1. hexagonal BaVSe3: r²SCAN resistivity times mean free path along worst axis 53.8 ×10⁻¹⁶ Ω m², spin polarisation of current 91 %
2. Ag6TeS2 (space group C2/m): r2SCAN+rVV10 states at the Fermi level 0.014 per eV per atom
3. strontium metatantalate (space group P4/mmm): r²SCAN bulk modulus 218 GPa
4. Sr(OH)Br·4H2O (space group P-1): r2SCAN+rVV10 electron mass (at 18° from [101]) 0.42 m_e, electron mass (at 3° from [10−1]) 0.45 m_e, electron mass (at 4° from the normal to the ac plane) 0.57 m_e